Simulation summary

* GaCu₂YSr₂O₇ (space group Ima2): r2SCAN meta-GGA total magnetization per formula unit 0.00 Bohr magnetons
* FeAcN₂ (space group P3₁21): r2SCAN meta-GGA total magnetic moment per formula unit 0.00 μB
* MoKCs₂BrCl₅ (space group I4mm): LAK (remark: another spin order may be lower) magnetic moment 3.0 μB/formula unit
* InI₂ (space group Pnna): r2SCAN+rVV10 net magnetic moment 0.00 μB per formula unit
* NiRu₃Li₄O₈ (space group R3̄m): WC (remark: another spin order may be lower) magnetic moment 5.99 μB/formula unit
* Bi4Te2S (space group R-3m): optB86b-vdW net moment 0.00 μB/formula unit
* Cs2Cu6S5 (space group I4/mmm): r2SCAN meta-GGA magnetic moment 0.00 μB per formula unit
* Y₂BaF₈ (space group C2/m): r2SCAN+rVV10 magnetic moment 0.00 μB/formula unit